Formula  Space group  Functional  Result
cubic TaBe₂  #227  r²SCAN+rVV10  cell volume 274.3 Å³; number of formula units Z 8
MnAsO4·H2O  C2/c  r²SCAN+U  cell volume (36 atoms) 384.5 Å³; volume per atom 10.68 Å³
tetragonal ordered Mg₀.₅Cd₀.₅SnSb₂  #82  r2SCAN  cell volume 557.8 Å³; number of atoms in the cell 16
In3GaAlP5  Cm  PET-OMat-S (machine-learned potential)  cell volume 480.3 Å³; number of formula units Z 2; volume per atom 24.01 Å³
PdCrTe3  R-3  r2SCAN  cell volume (hexagonal axes, 30 atoms) 747.3 Å³; volume per atom 24.91 Å³
SrHfO3  Cmcm  MACE-MPA-0+D3(BJ) (machine-learned potential)  cell volume (Z = 4) 269.1 Å³
Mn5CrO8  C2/m  r²SCAN+U  cell volume 311.1 Å³; number of formula units Z 2
hexagonal CsGeBi  #186  GAM  cell volume 261.9 Å³; number of formula units Z 2; volume per atom 43.65 Å³